DFT results

Calculations on Cu2NbO3 in P6/mmm with DFT-r2SCAN yield a cell volume per atom of 13.3 Å3/atom.
Calculations on AgBiZnO4 in Imma with DFT-r2SCAN (remark: may be too low, without LO-TO splitting) yield a high-frequency edge of the phonon DOS of 528 1/cm.
With r2SCAN+rVV10, we obtain for C11H9N3O2S in P21 a minimum hydrogen–nitrogen bond distance d_min of 1.02 Å, a minimum carbon–hydrogen bond distance d_min of 1.08 Å, a minimum oxygen–nitrogen bond distance d_min of 1.23 Å, a minimum carbon–nitrogen bond distance d_min of 1.29 Å, a C–C nearest-neighbor distance of 1.37 Å and a minimum carbon–sulfur bond distance d_min of 1.71 Å.
Calculations on CsCuO in Cmcm with r2SCAN+SOC (remark: The undoped crystal's own electrons and holes change the coefficient by 10 μV/K or more up to 10¹⁸ per cm³ at 900 K, and the second set's often at heavier doping and lower temperature too. Those values hang on the gap, and on giving electrons and holes the same relaxation time. r2SCAN usually makes a gap too narrow. HSE06 gives these bands a gap of 2.20 eV) yield a σ/τ (undoped, 600 K) of 7.7e-05 ×10¹⁸ per Ω m s and a σ/τ (undoped, 900 K) of 0.0077 ×10¹⁸ per Ω m s.
With DFT-HSE06, we obtain for Sr2CoO2Cl2 in I4/mmm a maximum spin magnetic moment on a single atom of 2.643 μB.
Calculations on ε-InSe in P-6m2 (+2.4% biaxial strain in the (0001) plane) with r2SCAN+D3(BJ) yield a frequency of the lowest Γ-point optical mode (negative values denote imaginary frequencies) of 19.28 1/cm.
Calculations on CdInGaSe2Te2 in C2 (-2.4% uniaxial strain along [001]) with DFT-r2SCAN yield a calculated band gap of 1.39 eV.
Calculations on NbCoCu4 in F-43m (+3% biaxial strain in the (001) plane) with DFT-PBEsol (remark: doubtful: the average over energy may be far from the value at the Fermi level itself, and can even change the other way) yield a density of states within about 0.2 eV of the Fermi energy of 0.427 states/eV per atom.
Calculations on the point defect Vac_Se in BaB2Se6 in Cmce (site 16g at 0.21 0.19 0.59, in the growth that favours it most) with r2SCAN with HSE06 band edges (remark: further charges may be stable) yield a formation energy for EF in the middle of the band gap of 1.07 eV.
Calculations on In4AlAs2Sb3 in Imm2 with DFT-r2SCAN yield a compression modulus of 51 GPa.
Calculations on Y2TiMoO8 in I-4 with CHGNet 0.3.0+D3(BJ) (machine-learned potential) yield a frequency of the lowest Γ-point optical mode (negative values denote imaginary frequencies) of -69.86 1/cm.
Calculations on La2Cu2O2TeSe in P4mm with DFT-r2SCAN yield a formation energy relative to the convex hull of 9 meV per atom, a cohesive energy of 5.41 eV per atom, a theoretical density of 6.92 g/cm3 and a formation energy with SOC of -2.146 eV per atom.
Calculations on amorphous Ge29Sb18Se53 with r2SCAN+rVV10 (remark: a learned potential made the glass; this method failed its lab check; its conductivities tend to be low) yield an Allen-Feldman thermal conductivity at 100 K of 0.147 W m⁻¹ K⁻¹, an Allen-Feldman thermal conductivity at 150 K of 0.156 W m⁻¹ K⁻¹, an Allen-Feldman thermal conductivity at 200 K of 0.160 W m⁻¹ K⁻¹, an Allen-Feldman thermal conductivity at 250 K of 0.162 W m⁻¹ K⁻¹, an Allen-Feldman thermal conductivity at 400 K of 0.164 W m⁻¹ K⁻¹ and an Allen-Feldman thermal conductivity at 500 K of 0.165 W m⁻¹ K⁻¹.
Calculations on La3Ag4Sn2Ge2 in Immm with DFT-r2SCAN yield a real part of the dielectric constant at a wavelength of 633 nm of 6.7 and an optical dielectric constant (imaginary part, 633 nm) of 20.
With DFT-HSE06, we obtain for Cr5O8 in C2/m a calculated Eg^dir of 0.70 eV.
Calculations on Ama2 Sr2GeSe4(010) on top of P-4m2 InGaAs2(100) [zincblende (110)] with r2SCAN+rVV10 yield a separation work of 0.595 J/m^2, a shortest film–substrate distance of 2.73 Å and an interface dipole potential of -1.16 eV.
Calculations on Ca6IrZn2 in P21/c with DFT-r2SCAN yield a cell volume per atom of 31.4 Å3/atom.
With r2SCAN+rVV10, we obtain for Sn-119 Moessbauer spectrometry of AgSnTe3 in C2/m a δ(Sn) relative to CaSnO3 or SnO2 of 2.72 mm/s, a quadrupole splitting (QS) at the Sn site of 0.99 mm/s, a principal component of the electric field gradient at the tin site of -11.9 ×10²¹ V/m² and a η of the EFG at Sn of 0.15.
Calculations on KCO in I4/mmm with DFT-r2SCAN yield a bandgap pressure coefficient αP of 134 meV/GPa, a calculated V(dE_g/dV) of -4.75 eV, a calculated hydrostatic deformation potential of the lowest direct gap (dE/d ln V) of -4.83 eV and a bulk modulus −V(∂P/∂V) of 35.5 GPa.
With r2SCAN+rVV10, we obtain for InC3Te in P-6m2 (temperature: 300) (remark: without scattering by electrons) a mean κ_lat at room temperature with no phonon–isotope scattering (r2SCAN phonon BTE) of 146.49 W m⁻¹ K⁻¹.
With DFT-r2SCAN, we obtain for Sr4O3 in P4/nmm a largest atomic magnetic moment of 0.11 μB, a magnetisation μ0M of 0.02 T and an abs(P(EF)) of 21 %.
Calculations on K3Dy2ErO6 in C2/m with r2SCAN shifted to the HSE06 gap yield a refractive index along c* at a wavelength of 589 nm of 1.78, a refractive index along the a axis at 589 nm of 1.86 and an index of refraction along b at a wavelength of 589 nm of 1.86.
With rVV10, we obtain for Ge2SSe3 in C2/m a density of states within about 0.4 eV of the Fermi energy of 0.408 states/eV per atom.
With r2SCAN+rVV10, we obtain for the Al3Sc(111)/MoSi2(001) interface an ideal work of separation (W_sep) of 2.67 J/m^2, a work of adhesion (lesser of the work of separation and twice the metal surface energy) of 2.67 J/m^2, a θc of 39 deg and an interfacial distance of 2.11 Å.